{"formula": "Ca5MgSSe5", "sg": "#8", "xc": "DFT (r2SCAN)", "unit cell volume (24 atoms) [Å³]": 593.1}